Crystal	Symmetry	System	Method	Remark	Result
Ni6CrO8	Fm-3m	-	r2SCAN+U	-	ρ_calc 6.10 g/cm3; E_hull (compound itself excluded from the hull) 44 meV per atom
Cs2HgCl	Cmcm	-	BEEF-vdW	-	mean atomic volume 52.1 Å³/atom
6H SiC(0001)B deposited on rhombohedral MoS2(0001)	-	-	r2SCAN+rVV10	-	W_sep 0.668 J m-2; shortest nearest-neighbour distance across the interface 2.28 Å; interface dipole barrier 0.261 eV
RuCu	P-6m2	(11-20) surface plane, slab thickness = 7.8 Å	r2SCAN+rVV10	doubtful: it includes the strain energy of another functional's geometry	surface energy per unit area 2.51 J m-2